{"compound": "B6O (0001) grown on rhombohedral Al2O3 (01-12)", "method": "r²SCAN+rVV10", "separation work [J/m²]": 2.33, "minimum interfacial distance [angstrom]": 1.46, "interface dipole Δ [eV]": 2.36}
{"compound": "SrMg2CoH8", "space_group": "P-3m1", "method": "HSE06 hybrid DFT", "size of the largest magnetic moment inside any cobalt atomic sphere [μ_B]": 0.73}
{"compound": "InCrF4", "space_group": "C2/c", "method": "r²SCAN+U and PBEsol+U", "high-frequency dielectric constant": 4.23, "n": 2.06, "birefringence": 0.157, "R (below Eg)": 0.120, "electronic polarizability αe [Å³ per formula unit]": 10.6, "highest polar LO phonon frequency [1/cm]": 616}
{"compound": "Ag2BeSnS4", "space_group": "I-4", "system": "Sb on Sn's site", "method": "r²SCAN with HSE06 band edges", "zero-phonon line for hole capture in charge state 0 [eV]": 1.19, "lattice relaxation energy for hole capture by the 0 charge state [eV]": 0.37, "mean phonon energy Eph for capture of a hole by the 0 charge state [meV]": 34, "lower bound on the Huang–Rhys factor S for hole capture in charge state 0": 10.8, "classical barrier for nonradiative hole capture in charge state 0 [eV]": 0.46, "free-to-bound emission peak (radiative hole capture, initial q = 0) [eV]": 0.82}
{"compound": "As2 Ga4 N1 Sb1", "space_group": "I-4, tetragonal", "method": "r2SCAN meta-GGA", "lowest zone-centre optic mode frequency (negative when imaginary) [1/cm]": 83.02}
{"compound": "Ga2 La1 Sc1 Zn2", "space_group": "P-3m1, trigonal", "method": "r2SCAN meta-GGA", "remark": "metallic, and in good metals electrons carry most of the heat", "K/G": 1.34, "longitudinal elastic wave velocity (vl) [km/s]": 5.03, "transverse speed of sound [km/s]": 3.08, "average sound speed v_avg [km/s]": 3.40, "TD [K]": 372, "minimum lattice thermal conductivity κ_min [W/(m K)]": 0.84}
{"compound": "C13H11ClCuN3", "space_group": "Cmc2_1, orthorhombic", "method": "r²SCAN+rVV10", "per-atom electron population of the occupied Cu(3d) states": 9.7, "DOS-weighted average of E − E_VBM over occupied Cu 3d states [eV]": -0.91, "per-atom electron population of the occupied C(2p) states": 2.6, "DOS-weighted average of E − E_VBM over occupied C 2p states [eV]": -5.71, "per-atom electron population of the occupied N(2p) states": 3.8, "DOS-weighted average of E − E_VBM over occupied N 2p states [eV]": -5.87}
{"compound": "ZnVO(AsO4)", "space_group": "Pnma", "method": "r2SCAN meta-GGA", "volume per atom [A^3/atom]": 13}
{"compound": "ZrTe (11-20) grown on Bi2Te3 (0001)", "method": "r²SCAN+rVV10", "minimum interfacial distance [angstrom]": 2.88}
{"compound": "Ca5 Ge2 P6", "space_group": "Pbam, orthorhombic", "method": "r2SCAN meta-GGA", "average frequency weighted by the Ca partial VDOS [1/cm]": 173, "average frequency weighted by the Ge partial VDOS [1/cm]": 174, "average frequency weighted by the P partial VDOS [1/cm]": 238}
{"compound": "B2 Nb1 V1", "space_group": "Amm2, orthorhombic", "method": "r2SCAN meta-GGA", "bulk modulus K [GPa]": 275}
{"compound": "NiInGa2", "space_group": "Cmcm", "method": "r2SCAN meta-GGA", "reflectance dip wavelength [nm]": 420, "reflectance at the dip minimum [%]": 62}
{"compound": "Ba2YO3Br", "space_group": "P4/nmm", "method": "r2SCAN meta-GGA", "bulk modulus [GPa]": 56.5}
{"compound": "Co1 Ti1 Zn2", "space_group": "Pmmn, orthorhombic", "method": "r2SCAN meta-GGA", "average volume of titanium atoms by Bader partitioning [Å3]": 10.2, "average volume of cobalt atoms by Bader partitioning [Å3]": 14.7, "average volume of zinc atoms by Bader partitioning [Å3]": 14.2}
{"compound": "Al10 Cu1 Ir1", "space_group": "Pmmm, orthorhombic", "system": "+4.5% shear strain between [010] and [001]", "method": "v2-sregTM", "N(E) within ~0.4 eV of EF [states/eV per atom]": 0.334}
{"compound": "As1 Co1 Cr1", "space_group": "Pnma, orthorhombic", "method": "r2SCAN meta-GGA", "spontaneous magnetization [T]": 0.29, "spin polarization P at the Fermi energy [%]": 88}